tetragonal zinc thiogallate (100)/orthorhombic AlInN2(010) [wurtzite (10-10)] interface
functional: r²SCAN+rVV10
separation work: 0.91 J/m2
minimum distance across the interface d_min: 1.77 angstrom
interface dipole: 1.58 eV

Fm-3m Pd(111) on Ibam Ba2ZnSb2(010)
functional: r²SCAN+rVV10
remark: this method failed a lab check: work of separation
separation work: 2.05 J/m2

pyroxene-type BiGaO3(100)/cubic carbon(100) interface
functional: r²SCAN+rVV10
separation work: 2.22 J/m2
minimum distance across the interface d_min: 1.41 angstrom

cubic lithium selenide (110)/tetragonal copper indium sulfide (101) interface
functional: r²SCAN+rVV10
separation work: 0.861 J/m2
minimum distance across the interface d_min: 2.39 angstrom
interface dipole: -0.999 eV

cubic LaPb3(100)/cubic lithium antimonide (110) interface
functional: r²SCAN+rVV10
remark: this method failed a lab check: work of separation
separation work: 0.899 J/m2

orthorhombic V2B3(111)/trigonal Sb2Te(0001) interface
functional: r²SCAN+rVV10
separation work: 1.26 J/m2
minimum distance across the interface d_min: 2.24 angstrom
contact potential difference: 0.52 eV

orthorhombic Rb2P3(011)/trigonal SrMg2As2(10-11) interface
functional: r²SCAN+rVV10
separation work: 0.43 J/m2
minimum distance across the interface d_min: 2.55 angstrom
interface dipole: -1.16 eV

MoSi2-type TaNi2(001)/hexagonal SrPd5(10-10) interface
functional: r²SCAN+rVV10
separation work: 4.24 J/m2
minimum distance across the interface d_min: 2.38 angstrom
contact potential difference: -0.13 eV

Fm-3m SrS(100) on P2/c MgWO4(010)
functional: r²SCAN+rVV10
separation work: 0.46 J/m2
minimum distance across the interface d_min: 2.63 angstrom
interface dipole: -0.15 eV

fcc aluminum(111)/hexagonal lanthanum(0001) interface
functional: r²SCAN+rVV10
separation work: 2.03 J/m2
minimum distance across the interface d_min: 2.93 angstrom
contact potential difference: 0.753 eV

bcc tantalum(110)/tetragonal copper gallium diselenide (101) interface
functional: r²SCAN+rVV10
remark: this method failed a lab check: work of separation
separation work: 2.52 J/m2

Pt3Sn(111) on ZrSiO4(101) (zircon structure)
functional: r²SCAN+rVV10
remark: this method failed a lab check: a work of adhesion's change between two substrates
ideal work of separation (W_sep): 1.30 J/m2
effective work of adhesion min(W_sep, 2γ_metal): 1.30 J/m2
Young's contact angle: 104 deg